First-principles data

When ordered RaSe0.5S0.5 (space group R-3m) is calculated with HSE06 hybrid DFT, the calculated least direct gap is 3.18 eV, the calculated band gap with spin-orbit coupling is 2.94 eV and the calculated least direct gap with spin-orbit coupling is 2.94 eV.